Simulation summary

We ran DFT-r2SCAN on WC-type NbN and found that its vibrational entropy S_vib at T = 50 K is 0.4 J/(mol K), its vibrational entropy S_vib at T = 100 K is 3.6 J/(mol K), its vibrational entropy S_vib at T = 200 K is 15.8 J/(mol K), its vibrational entropy S_vib at T = 298 K is 28.4 J/(mol K), its vibrational entropy S_vib at T = 600 K is 57.8 J/(mol K) and its vibrational entropy S_vib at T = 1000 K is 81.8 J/(mol K). In experiments on NbN (phase not stated), the standard entropy is 8.25 cal/(mol K) (298 K).
We ran r2SCAN+rVV10 on In8As7P (space group F-43m, No. 216) and found that its vibrational entropy S_vib at T = 50 K is 96 J/(mol K), its vibrational entropy S_vib at T = 100 K is 237 J/(mol K), its vibrational entropy S_vib at T = 200 K is 454 J/(mol K), its vibrational entropy S_vib at T = 298 K is 602 J/(mol K), its vibrational entropy S_vib at T = 600 K is 872 J/(mol K) and its vibrational entropy S_vib at T = 1000 K is 1074 J/(mol K).